Computed values

* La1 Nb1 O4 [I4₁/a]: r²SCAN static εr 17 [observed: La1 Nb1 O4 (C2/c): static permittivity 20 (ceramic, microwave frequency)]
* Gd1 O8 Rb1 Se2 [C2/m]: r²SCAN energy above the ground-state hull 0.0 meV/atom, cohesive energy (E_coh) 4.37 eV atom⁻¹, ρ 3.91 g cm⁻³
* Cl2 N1 Sc2 [R-3m]: r2SCAN+rVV10 interlayer slip barrier per unit area 1.02 meV/Å², interlayer sliding barrier (at the harder gap if there are two) 1.02 meV/Å²
* β-BiFeO₃, neutral V_{O}, lattice site 8d, (x, y, z) = (0.2, 0.55, 0.69), μ_O at the O-rich limit: r2SCAN+U (remark: Another defect let the crystal relax to a form that is 4 meV per atom lower, so the crystal is unstable at 0 K) total moment difference (final − initial) 0.0 μ_B